| Formula | Symmetry | Theory | Result |
|---|---|---|---|
| Ba3Ir2O9 | R-3c | r²SCAN | mean phonon frequency (Ba) 92 cm-1; mean phonon frequency (Ir) 192 cm-1; mean phonon frequency (O) 409 cm-1 |
| zirconium pentatelluride (ZrTe5) | Cmcm | r2SCAN+rVV10 | mean phonon frequency 111 cm-1; Debye temperature of the mean phonon frequency 214 K; widest phonon gap 0 cm-1; zero point energy 20.7 meV/atom; isochoric specific heat at 298 K 0.199 J/(g K) |
| double perovskite Cs2NaTbCl6 | - | r2SCAN+rVV10 | mean phonon frequency (Cs) 46 cm-1; mean phonon frequency (Na) 181 cm-1; mean phonon frequency (Tb) 116 cm-1; mean phonon frequency (Cl) 138 cm-1 |
| europium(II) iodide (EuI2) | Pbca | r2SCAN+rVV10 | mean phonon frequency (Eu) 74 cm-1; mean phonon frequency (I) 73 cm-1 |
| Bi2OSe2 | Cmc21 | r2SCAN+rVV10 | mean phonon frequency (Bi) 81 cm-1; mean phonon frequency (O) 323 cm-1; mean phonon frequency (Se) 123 cm-1 |
| silver orthosilicate (Ag4SiO4) | P42/n | r²SCAN | mean phonon frequency (Ag) 97 cm-1; mean phonon frequency (Si) 553 cm-1; mean phonon frequency (O) 471 cm-1 |
| zircon-type scandium arsenate | I41/amd | r²SCAN | mean phonon frequency (Sc) 264 cm-1; mean phonon frequency (As) 340 cm-1; mean phonon frequency (O) 469 cm-1 |
| AgIn2AsSe2 | I-4m2 | r2SCAN+rVV10 | mean phonon frequency (Ag) 74 cm-1; mean phonon frequency (In) 120 cm-1; mean phonon frequency (As) 177 cm-1; mean phonon frequency (Se) 145 cm-1 |
| Ca4CeN4 | C2/m | r²SCAN | mean phonon frequency (Ca) 217 cm-1; mean phonon frequency (Ce) 143 cm-1; mean phonon frequency (N) 340 cm-1 |
| BaAu2SiS4 | I222 | r2SCAN+rVV10 | mean phonon frequency (Ba) 69 cm-1; mean phonon frequency (Au) 75 cm-1; mean phonon frequency (Si) 381 cm-1; mean phonon frequency (S) 260 cm-1 |
| YAl2Ge2 | P-3m1 | r²SCAN | mean phonon frequency (Y) 126 cm-1; mean phonon frequency (Al) 250 cm-1; mean phonon frequency (Ge) 166 cm-1 |
| YCu2ScTe4 | P2/m | r2SCAN+rVV10 | mean phonon frequency (Y) 128 cm-1; mean phonon frequency (Cu) 119 cm-1; mean phonon frequency (Sc) 168 cm-1; mean phonon frequency (Te) 109 cm-1 |